Calculated properties

r2SCAN meta-GGA gives NbVCP in P-3m1 a volume of the conventional unit cell of 98.96 Å³ and a number of atoms in the cell of 8.
mBEEF predicts that GeSi5C2 in No. 25 has a unit-cell volume (8 atoms) of 117.7 Å³.